DFT results

Calculations on N on O's site in Ca2BiO2(AsO4) in Cmc21 (site 4a at 0 0.18 0.76, in the growth that favours it most) with r²SCAN with HSE06 band edges yield an energy of defect formation with the Fermi level at the gap centre of 2.56 eV.
Calculations on Zr2PdAu in P4/mmm with r2SCAN yield a calculated Eg^SOC of 0.00 eV.
Calculations on dilute O incorporated on the N sublattice in Ti₃SiN₂ in No. 194 with r2SCAN (remark: with a chemical potential of -2.68 eV for the replaced atom) yield a solution energy referenced to the solute's elemental chemical potential of -4.05 eV.
With r2SCAN, we obtain for intermetallic WRh₃ in No. 194 a formation energy of -0.28 eV per atom.
With r2SCAN, we obtain for intermetallic Y₃ZrIr₄ in No. 123 a reflection dip wavelength λ_dip of 430 nm and a dip reflectivity R_dip of 35 %.
With r²SCAN+rVV10, we obtain for intermetallic CaIrSn in No. 129 an interband ε2 averaged over 800–2500 nm of 14.
With r²SCAN, against HSE06's band edges, we obtain for Sb on Sn's site in SnNbO4 in Cm a donor ionisation energy (EC − ED) of 0.42 eV, an acceptor level above the VBM of 1.47 eV and a depth of the defect's deepest level from the nearer band edge of 0.42 eV.
With HSE06, we obtain for intermetallic CoPtCu₂(110) in No. 99 (7.5 Å thin film) a magnetic moment of 0.61 μ_B/atom.
With r2SCAN, we obtain for Nb2Co2AlSb in I-42d a C11 of 326 GPa, a C12 of 99.0 GPa, a C13 of 97.4 GPa, a C33 of 318 GPa, a C44 of 85.0 GPa and a C66 of 86.2 GPa.
Calculations on SrAgGe2O6 in C2/c with r2SCAN yield a mh* along b of 4.8 m₀, a hole eff. mass (10° from a) of 5.2 m₀ and a m* of holes at 10° from the normal to (001) of 20 m₀.
Calculations on MgSc₂TaN₄ (magnesium scandium tantalum nitride) in No. 10 with r2SCAN yield a ρλ along the worst axis of 21.1 ×10⁻¹⁶ Ω m².
With PET-MAD-S 1.6 (machine-learned potential), we obtain for Ag2ScInS4 in I-4 a cell volume per atom of 24.4 Å3/atom.
With r2SCAN, we obtain for intermetallic CrNi₉Zn₂ in No. 123 a cell volume per atom of 11.0 Å3/atom.
Calculations on BeZnSn₂As₄ (beryllium zinc tin arsenide) in No. 82 with r2SCAN yield an E_hull of 5 meV atom⁻¹, a cohesive energy of the solid of 3.16 eV per atom, a mass density of 5.35 g cm⁻³ and a formation energy per atom including spin-orbit coupling of -0.250 eV per atom.
With r2SCAN, we obtain for the (100) surface of Cr3RhN in Pm-3m (ending in Cr2N over CrRh) a work function of 4.06 eV.
Calculations on an interstitial H atom in bismuth selenide in No. 12 with HSE06 yield a (+/0) CTL above the VBM of 0.84 eV and a (+/0) CTL below the CBM of 0.00 eV.
With r2SCAN, we obtain for SrPtZn6 in P4/mmm an optical absorption per unit volume of a small spherical particle in water between 400 and 700 nm of 19 μm²/μm³ and an optical absorption per unit volume of a small spherical particle in water between 700 and 1350 nm of 3.1 μm²/μm³.
With PET-MAD-S 1.6+D3(BJ) (machine-learned potential), we obtain for Sc₂H₂FBr₃ in No. 156 (remark: without LO-TO splitting) a highest Γ-point phonon frequency of 1195 cm⁻¹.
With r2SCAN, we obtain for MnGeO in No. 1 a C45 of -1.3 GPa, a C46 of 0.5 GPa and a C56 of 13.4 GPa.
With r²SCAN with spin–orbit coupling, we obtain for Heusler LiAg2In in Fm-3m (remark: The undoped crystal's own electrons and holes change the coefficient by 10 μV/K or more up to 10²¹ per cm³ at 300 K, up to 10²¹ at 600 K and up to 10²¹ at 900 K, and the second set's often at heavier doping and lower temperature too. Those values hang on the overlap, and on giving electrons and holes the same relaxation time. r2SCAN can close a real gap) a ni(300 K) of 1.1e+22 cm⁻³, a ni(600 K) of 1.1e+22 cm⁻³ and a ni(900 K) of 1.1e+22 cm⁻³.
With HSE06 with spin–orbit coupling, we obtain for holes in α-cristobalite germanium dioxide in No. 92 a S (300 K, doping 1e+18 cm⁻³) of 635 μV K⁻¹, a S (300 K, doping 1e+19 cm⁻³) of 438 μV K⁻¹, a S (300 K, doping 1e+20 cm⁻³) of 248 μV K⁻¹ and a S (300 K, doping 1e+21 cm⁻³) of 117 μV K⁻¹.
Calculations on a neutral interstitial O atom in ordered InP₀.₈As₀.₂ in No. 12 (30 atoms per supercell) with HSE06 yield a DOS within ~0.4 eV of EF of 0.298 states/eV per atom.
Calculations on magnesium telluride in No. 181 with r²SCAN+rVV10 yield a formation energy of -0.94 eV per atom. In the lab, MgTe (phase not stated) shows a formation enthalpy of -50 kcal/mol (298 K).
With r²SCAN+SOC, we obtain for LaCoP (lanthanum cobalt phosphide) in No. 109 (+1.6% equibiaxial strain in (001)) a cell volume per atom of 19.1 Å3/atom.
Calculations on CsCdP₃O₉ in No. 62 with r2SCAN yield an rms vibrational amplitude of P in the a direction at 298 K of 0.114 Å, a b-axis RMS displacement of P at 298 K of 0.096 Å, a root-mean-square displacement of phosphorus along the c axis at 298 K of 0.094 Å, an rms vibrational amplitude of O in the a direction at 298 K of 0.147 Å, a b-axis RMS displacement of O at 298 K of 0.137 Å and a root-mean-square displacement of oxygen along the c axis at 298 K of 0.125 Å.
With r2SCAN, we obtain for the (100) surface of Ag3FeF8 in P1 (ending in Ag over 4 F and, on the other side, ending in F over 3 F) an averaged surface energy E_surf of 0.18 J/m² and a mean direction-averaged surface stress (tensile positive) of -0.4 N/m.
With r2SCAN, we obtain for intermetallic CrRh₄ZnGa₂ in No. 123 (remark: metallic, and in good metals electrons carry most of the heat) a B/G ratio of 2.34, a longitudinal sound velocity of 5.63 km/s, a transverse acoustic velocity of 2.94 km/s, a mean sound speed of 3.28 km/s, a characteristic Debye temperature Θ of 411 K and a κph,min of 1.1 W m-1 K-1.
Calculations on AlSeBr₇ in No. 7 with r²SCAN+rVV10 yield a calculated volume deformation potential of the minimum direct band gap of -0.18 eV and a bulk modulus of 11.3 GPa.
Calculations on the (110) surface of CoNbO4 in C2/m with r²SCAN+rVV10 yield a surface EA (semi-local DFT) of 5.24 eV and a surface ionisation energy I at the semilocal level of 6.40 eV.
With r²SCAN shifted to the HSE06 gap, we obtain for tantalum nitride in No. 109 a calculated blueshift of the absorption onset from the bandgap of 0.42 eV, a photon energy hν at the 10 per micron onset of direct absorption of 1.75 eV, an α_direct at λ = 589 nm of 19 per μm and a η_max of an ideal 0.5 μm thick solar cell (direct transitions only) of 20.3 %.
With r²SCAN+rVV10, we obtain for C₄H₉N₄Sb in No. 2 a bulk modulus B of 10 GPa.
With r²SCAN+U, we obtain for FeB₂O₄ in No. 2 (600 K) a median speed of heat-carrying phonons along the highest-κ direction of 3.5 km/s and a median relaxation time τ of the heat carriers in the direction of maximum thermal conductivity of 1.5 ps.